DFT results

| formula | symmetry | case | theory | one-dimensional root-mean-square displacement of silicon at 298 K from r2SCAN [Å] |
|---|---|---|---|---|
| tetragonal GaSi2Sb | I-42d | element: Si | r2SCAN+rVV10, harmonic | 0.092 |